Hf4PtS2Se8 in #156 | r2SCAN+D3(BJ) | unit cell volume: 358.9 Å³ | number of atoms in the cell: 15 | volume per atom: 23.93 Å³
Hf-Ti-Os-Co compound Hf3Ti6Os4Co in #194 | PBE | unit cell volume (28 atoms): 480.8 Å³ | volume per atom: 17.17 Å³
Pb3STe2 in #12 | r²SCAN | unit cell volume (Z = 2): 382.8 Å³
nickel manganese oxide NiMn2O4 in #43 | r2SCAN+U | unit cell volume: 602.6 Å³ | number of atoms in the cell: 56
InAl4N2As3 in #119 | r²SCAN | unit cell volume: 353.7 Å³ | number of atoms in the cell: 20 | volume per atom: 17.69 Å³
Pt2SeS in #123 | MACE-MPA-0 (machine-learned potential) | unit cell volume: 71.62 Å³ | number of formula units Z: 1
bismuth telluride Bi2Te3 in #109 | PET-OMat-S (machine-learned potential) | unit cell volume (Z = 4): 828.1 Å³
CuTiSbTe2 in P-3m1 | r²SCAN | unit cell volume (10 atoms): 258.1 Å³
Li2CdSiSeTe3 in Cm | r²SCAN | unit cell volume: 460.3 Å³ | number of formula units Z: 2 | volume per atom: 28.77 Å³
Cd5S2Se2Te in #160 | r²SCAN | unit cell volume (hexagonal axes): 685.3 Å³ | number of formula units Z: 3
scandium zirconium hydride Sc2ZrH6 in #139 | r²SCAN | unit cell volume (18 atoms): 162.7 Å³ | volume per atom: 9.040 Å³
calcium thallium lead nitride Ca4TlPbN2 in #38 | r²SCAN | unit cell volume: 354.9 Å³ | number of atoms in the cell: 16
In2Au4AsBi in I4/mmm | PET-OMat-S (machine-learned potential) (remark: doubtful: it relaxed to a cell whose proportions differ from the given one's by over 8%) | unit cell volume (16 atoms): 377.0 Å³
potassium vanadium oxide KVO3 in #57 | HSEsol | unit cell volume: 308.2 Å³ | number of formula units Z: 4
BaSrBiInS5 in Cmc21 | r2SCAN+rVV10 | unit cell volume: 938.5 Å³ | number of formula units Z: 4
Sc4SnSbO in #63 | r²SCAN | unit cell volume (Z = 4): 563.6 Å³
Ra2IBr7 in #1 | PBEsol | unit cell volume: 350.0 Å³ | number of atoms in the cell: 10 | volume per atom: 35.00 Å³
L12 Ni3Ge in #221 | HSE12s | unit cell volume (Z = 1): 43.52 Å³
strontium cobalt silicide SrCoSi in #129 | r²SCAN | unit cell volume (Z = 2): 137.3 Å³ | volume per atom: 22.88 Å³
indium aluminum oxide InAlO3 in #161 | PBE | unit cell volume (hexagonal axes): 316.4 Å³ | number of formula units Z: 6 | volume per atom: 10.55 Å³
Ti-Ni compound Ti3Ni7 in #2 | r²SCAN | unit cell volume (20 atoms): 238.0 Å³ | volume per atom: 11.90 Å³
Sr2CrO3H in #71 | SevenNet-l3i5 (machine-learned potential) (remark: not the ground state) | unit cell volume (14 atoms): 185.4 Å³
SnGeO4 in #65 | LAK | unit cell volume: 130.3 Å³ | number of formula units Z: 2
sodium copper arsenide Na5CuAs2 in #166 | r²SCAN | unit cell volume (hexagonal axes, Z = 3): 534.9 Å³